First-principles data

Crystal  Space group  Case  Theory  Result  measured
LiScTe2  No. 164  -  PET-OMAD-S (machine-learned potential)  lowest Γ-point phonon frequency excluding acoustic modes (imaginary reported as negative) 96.42 1/cm  -
zinc-blende cadmium sulfide  -  -0.75% strain applied along the [111] axis  HSE06 hybrid DFT  calculated direct band gap 2.108 eV  unstrained CdS (sphalerite, F-43m): band gap 2.42 eV (298 K)
SSc3Se3  No. 214  -  r2SCAN meta-GGA  enthalpy of formation -2.00 eV atom⁻¹  -
AsGe3Nb12  No. 47  -  r2SCAN meta-GGA  400–700 nm absorption cross section per volume of a sphere in water in the small-particle limit 11 μm²/μm³; 700–1350 nm absorption cross section per volume of a sphere in water in the small-particle limit 3.7 μm²/μm³  -
TaMo2O6  P42nm  -  HSE06 hybrid DFT  calculated energy gap 1.14 eV  -
BeIn2Te4(100) surface  No. 82  -  r2SCAN meta-GGA  surface energy 0.38 J/m^2  -
LaNi10Si2  No. 129  -  r2SCAN meta-GGA  average Bader charge of La 1.47 e; average Bader charge of Ni -0.21 e; average Bader charge of Si 0.31 e  -
thiospinel CuRh2S4  -  -  r2SCAN meta-GGA  (1/ρ)(dρ/dT) at 300 K 0.37 % per K; ρ(77 K) 31 μΩ-cm; electrical resistivity ρ at 300 K of a 8 nm wire oriented along the most favourable of the three axes 230 μΩ-cm; 300 K current-weighted mean free path of conduction electrons 1.4 nm; Drude relaxation time at 300 K 6.6 fs; Wiedemann–Franz electronic thermal conductivity at 300 K 3.5 W m-1 K-1  -